Calculated properties

Crystal, Space group, Theory, Result
GeSe2, P41212, HSE06 hybrid DFT, unit-cell volume 339.7 Å³; number of formula units Z 4
Pb5TlMg13, "P4/mmm, no. 123", r2SCAN meta-GGA, unit cell volume (19 atoms) 490.2 Å³
layered NbLiO2, -, r2SCAN meta-GGA, unit cell volume 76.16 Å³; number of atoms in the cell 8
RuDySi3, "I4mm, no. 107", DFT (PBEsol), conventional cell volume 166.1 Å³; number of atoms in the cell 10
KYHgSe3, Cmcm, r2SCAN+rVV10, unit cell volume (Z = 4) 672.5 Å³; volume per atom 28.02 Å³
Nb6Ta, "I4/mmm, no. 139", r2SCAN meta-GGA, volume of the conventional unit cell (Z = 2) 252.3 Å³; volume per atom 18.02 Å³
MgK2GeS4, "C2, no. 5", SevenNet-l3i5 (machine-learned potential), unit cell volume 435.8 Å³; number of formula units Z 2
Fe2Mn, "Fmmm, no. 69", DFT (PBE), unit cell volume 134.4 Å³; number of atoms in the cell 12; volume per atom 11.20 Å³